Calculated properties

ordered Hg<sub>0.2</sub>Zn<sub>0.8</sub>Se<sub>0.6</sub>Te<sub>0.4</sub> (space group R3m, No. 160) / Stillinger-Weber (force field) / cell volume (hexagonal axes) 772.9 Å³ / number of atoms in the cell 30 / volume per atom 25.76 Å³
In<sub>3</sub>BP<sub>2</sub>As<sub>2</sub> (space group Pm, No. 6) / DFT (PBEsol) / conventional cell volume 182.4 Å³ / number of atoms in the cell 8
SrFe<sub>2</sub>O<sub>6</sub> (space group P-31m, No. 162) / PBEsol0 (remark: not the ground state) / cell volume (Z = 1) 107.3 Å³
Al5Ga3As6Sb2 (space group Cm) / hybrid DFT (HSE06) / unit cell volume 779.6 Å³ / number of formula units Z 2
BiCs2I6In (space group R3, no. 146) / MACE-MPA-0 (machine-learned potential) (remark: doubtful) / volume of the conventional unit cell (hexagonal axes) 1561 Å³ / number of atoms in the cell 30
InAl<sub>2</sub>P<sub>3</sub> (space group I-4m2, No. 119) / DFT (PBEsol) / unit-cell volume 263.7 Å³ / number of formula units Z 2 / volume per atom 21.98 Å³
MoCo<sub>3</sub>Si<sub>2</sub>Ge<sub>2</sub> (space group P1, No. 1) / DFT (PBEsol) / unit cell volume 99.02 Å³ / number of atoms in the cell 8 / volume per atom 12.38 Å³
dilithium oxide (space group P4<sub>2</sub>/mnm, No. 136) / DFT (r2SCAN) / cell volume 56.00 Å³ / number of atoms in the cell 6
CoCuSn<sub>4</sub> (space group R-3m, No. 166) / DFT (r2SCAN) / conventional cell volume (hexagonal axes, 18 atoms) 370.2 Å³ / volume per atom 20.57 Å³
BiTlF<sub>6</sub> (space group R-3, No. 148) / DFT (PBEsol) (remark: doubtful: it relaxed to a cell whose proportions differ from the given one's by over 8%) / cell volume V (hexagonal axes, Z = 3) 439.6 Å³ / volume per atom 18.32 Å³
Ga3Al2P4As (space group Cm) / GFN1-xTB (tight binding) / unit-cell volume 446.1 Å³ / number of atoms in the cell 20
Ag<sub>4</sub>Cu<sub>3</sub>Pd<sub>3</sub> (space group Cmmm, No. 65) / SevenNet-0 (machine-learned potential) / unit cell volume 307.4 Å³ / number of atoms in the cell 20
PbVO<sub>2</sub>(SeO<sub>3</sub>)F (space group Pbca, No. 61) / AM05 / unit cell volume (72 atoms) 1063 Å³
Heusler Ru2TiSn (space group Fm-3m) / DFT (PBEsol) / volume of the conventional unit cell 240.8 Å³ / number of formula units Z 4
LaCoAl<sub>6</sub> (space group P4/mmm, No. 123) / BEEF-vdW / volume of the unit cell (Z = 1) 149.7 Å³ / volume per atom 18.71 Å³
NiAgCu<sub>2</sub>Al<sub>6</sub> (space group Cm, No. 8) / DFT (PBEsol) / unit cell volume (20 atoms) 298.5 Å³
ordered Ba<sub>0.25</sub>Sr<sub>0.75</sub>O (space group Pm-3m, No. 221) / r²SCAN+SOC / cell volume V (8 atoms) 146.9 Å³
LiCdSn (space group P63/mmc) / DFT (PBEsol) / volume of the conventional unit cell (Z = 2) 131.1 Å³ / volume per atom 21.85 Å³
BeZnO<sub>2</sub> (space group I-42d, No. 122) / MACE-MPA-0 (machine-learned potential) / cell volume V 149.4 Å³ / number of formula units Z 4
BiSbS<sub>3</sub> (space group R3m, No. 160) / PET-OMat-S+D3(BJ) (machine-learned potential) / unit-cell volume (hexagonal axes, 15 atoms) 370.1 Å³ / volume per atom 24.67 Å³
V<sub>2</sub>Ni<sub>12</sub>Si<sub>7</sub> (space group P-3, No. 147) / DFT (PBEsol) / unit cell volume (21 atoms) 241.5 Å³ / volume per atom 11.50 Å³
ordered Mg<sub>0.2</sub>Zn<sub>0.8</sub>O (space group R3m, No. 160) / MACE-MPA-0+D3(BJ) (machine-learned potential) / cell volume V (hexagonal axes, 30 atoms) 363.3 Å³
Heusler Mn2VAl (space group Fm-3m) / LAK / cell volume (Z = 4) 235.5 Å³
La4Ge3Sb (space group Cmmm) / DFT (r2SCAN) / unit cell volume 509.1 Å³ / number of atoms in the cell 16